Calculated properties

Compound & Symmetry & Theory & Remark & Result \\
\hline
tetragonal Co$_3$MnRh$_2$Ti$_6$ & I4mm, #107 & DFT (r2SCAN) & doubtful & cell volume 329.4 Å³; number of formula units Z 2 \\
monoclinic ordered LiIn$_{0.5}$Al$_{0.5}$S$_2$ & Pc, #7 & r2SCAN+rVV10 & - & unit cell volume (16 atoms) 336.6 Å³ \\
tetragonal Ag$_4$Al & I4/m, #87 & DFT-PBEsol & - & cell volume V (Z = 2) 162.9 Å³; volume per atom 16.29 Å³ \\
CaTa2O6 & C2/m & r2SCAN+D3(BJ)-ATM & - & unit cell volume (Z = 2) 245.6 Å³; volume per atom 13.64 Å³ \\